{"compound": "TiIrZn2", "space_group": "Pmmn", "system": "neutral zinc vacancy (V_Zn)", "method": "r²SCAN with the RPA's correction", "Zn vacancy formation energy with RPA correction [eV]": 1.62}